formula, space group, functional, result
Ta (elemental tantalum), Im-3m, DFT (PBE), volume of the unit cell 36.45 Å³; number of atoms in the cell 2; volume per atom 18.23 Å³
cubic perovskite caesium cadmium fluoride, Pm-3m, PET-MAD-S 1.6 (machine-learned potential), volume of the unit cell 89.46 Å³; number of atoms in the cell 5
As2La6P3Se, C2/m, r2SCAN+rVV10, volume of the unit cell 679.0 Å³; number of atoms in the cell 24; volume per atom 28.29 Å³
AlPSi, P3m1, rSCAN, volume of the unit cell 122.8 Å³; number of formula units Z 2